According to r2SCAN, RhTeY (F-43m) (in the ScRhTe lattice) has an avg. NN distance r_NN of 2.720 angstrom and an average nearest-neighbor distance at the 4-coordinate Y site of 2.720 angstrom.
According to PBEsol, CaO (P63/mmc) (-0.75% biaxial strain in the (0001) plane) has a lowest zone-center optical phonon frequency (negative if imaginary) of 185.7 cm⁻¹, a mean high-frequency relative permittivity of 3.940, a long-wavelength index of refraction (isotropic average) of 1.985 and a birefringence (n_e − n_o) of 0.057. Experiment gives unstrained CaO (Fm-3m) an electronic permittivity of 3.28 (square of refractive index, labelled sodium D line). Experiment gives unstrained CaO (cubic, Fm-3m) a refractive index of 1.838 (at 589 nm, 298 K).